Crystal, Symmetry, Theory, Result
Zr₄AlC₃, "P6₃/mmc, #194", r²SCAN, width of the hyperbolic range of photon energy 0.00 eV; chroma C* 3; lightness L* 74; redness a* 3; yellowness b* 2; least plasma energy over polarisations 1.62 eV
NbNi₃, "Pmmn, #59", r²SCAN, width of the hyperbolic range of photon energy 0.00 eV; chroma C* 1; lightness L* 81; redness a* -1; yellowness b* -1; least plasma energy over polarisations 2.79 eV
bcc antimony, -, r2SCAN+rVV10, width of the hyperbolic range of photon energy 0.00 eV; chroma C* 1; lightness L* 93.6; redness a* 1; yellowness b* -1; least plasma energy over polarisations 11.67 eV
Dy₅Ni₂In₄, "Pbam, #55", r2SCAN+rVV10, width of the hyperbolic range of photon energy 0.00 eV; chroma C* 2; lightness L* 76.7; redness a* 0.00; yellowness b* 2; least plasma energy over polarisations 1.77 eV
CrReO₄, "C2/m, #12", r2SCAN+rVV10, width of the hyperbolic range of photon energy 0.00 eV; chroma C* 10; lightness L* 60; redness a* 4; yellowness b* 9; share of sunlight that a flat surface absorbs 68 %